At the MEAM (force field) level, orthorhombic NiCu2 (Immm) shows a unit-cell volume of 68.97 Å³ and a number of atoms in the cell of 6.
According to PET-OMat-S+D3(BJ) (machine-learned potential), Zn2Cd2SSe2Te (Amm2) has a unit-cell volume (16 atoms) of 417.2 Å³.
At the PET-OMat-S (machine-learned potential) level, rhombohedral NiAgAl2 (R3m) shows a unit cell volume (hexagonal axes) of 180.0 Å³, a number of formula units Z of 3 and a volume per atom of 15.00 Å³.
At the r2SCAN+rVV10 level, orthorhombic KTl2CdBr5 (Cmc21) shows a unit-cell volume of 1224 Å³, a number of formula units Z of 4 and a volume per atom of 34.01 Å³.
According to DFT (r2SCAN), trigonal Li3GdSb2 (P-3m1) has a unit cell volume (Z = 1) of 129.8 Å³ and a volume per atom of 21.63 Å³.
At the DFT-LDA level, orthorhombic SnGeN2 (Ima2) shows a conventional cell volume (16 atoms) of 215.3 Å³.
At the DFT (PBEsol) level, monoclinic Y2Ga2AlBAs6 (C2) shows a unit cell volume of 575.7 Å³ and a number of formula units Z of 2.
At the hybrid DFT (HSE06) level, orthorhombic RuPdO4 (Cmmm) shows a unit cell volume (Z = 2) of 124.5 Å³.
According to DFT (r2SCAN), monoclinic magnesium pyrovanadate (C2/m) has a cell volume (Z = 2) of 264.2 Å³.
According to vdW-DF, hexagonal SrHgAs (P-6m2) has a volume of the unit cell (3 atoms) of 88.22 Å³.
At the DFT-LDA level, monoclinic Zn2Cd6S3Se5 (Cm) shows a unit cell volume (32 atoms) of 778.6 Å³.
According to DFT (PBEsol), monoclinic GeC3O8 (C2) has a cell volume V of 213.1 Å³, a number of atoms in the cell of 24 and a volume per atom of 8.879 Å³.
At the PBE+U level, orthorhombic EuPd6Si6 (Ibam) shows a conventional cell volume (52 atoms) of 831.0 Å³.
According to HSEsol, trigonal Ba3MnBi2O9 (P-3m1) has a cell volume of 213.9 Å³, a number of atoms in the cell of 15 and a volume per atom of 14.26 Å³.
At the Stillinger-Weber (force field) level, Cd2Zn6SeSTe6 (Cm) shows a unit cell volume of 890.9 Å³ and a number of atoms in the cell of 32.
According to DFT (r2SCAN), hexagonal Y6Ge17 (P-62m) has a unit cell volume of 516.1 Å³ and a number of formula units Z of 1.
According to DFT (r2SCAN), Li2CaAg2P2 (R-3m) has a unit cell volume (hexagonal axes) of 366.4 Å³ and a number of atoms in the cell of 21.
At the PET-OMat-S (machine-learned potential) level, Sc2InAlN4 (R-3m) shows a cell volume (hexagonal axes, 24 atoms) of 267.2 Å³.
According to MACE-MPA-0 (machine-learned potential), tetragonal CuMnP (P4/nmm) has a cell volume V (6 atoms) of 69.61 Å³.
According to DFT (r2SCAN), trigonal CSi3 (P3m1) has a unit cell volume of 118.0 Å³ and a number of atoms in the cell of 8.
According to DFT (PBEsol), cubic Zr6PtSn (Pm-3) has a unit cell volume of 163.2 Å³ and a number of atoms in the cell of 8.
According to hybrid DFT (HSE06), trigonal HgZn2S2Se (P3m1) has a conventional cell volume (6 atoms) of 137.7 Å³ and a volume per atom of 22.96 Å³.
According to DFT (r2SCAN), orthorhombic BaZn2S3 (Pca21) has a unit cell volume of 589.0 Å³, a number of atoms in the cell of 24 and a volume per atom of 24.54 Å³.
At the DFT-LDA level, cubic ZrCu4Cd (F-43m) shows a unit cell volume (24 atoms) of 324.9 Å³.